Computed values

[r2SCAN meta-GGA] La3Ni7Rh2 (space group R-3m): g(EF) = 0.69 per eV per atom
[r2SCAN meta-GGA] Fe₂Rh₃Pt₃ (space group Pmmm): g(EF) = 0.57 per eV per atom
[r2SCAN meta-GGA] Y₃Se₂S (space group P3̄m1): g(EF) = 0.50 per eV per atom
[r2SCAN meta-GGA] SrSc₂Ni₃ (space group P4/mmm): g(EF) = 0.67 per eV per atom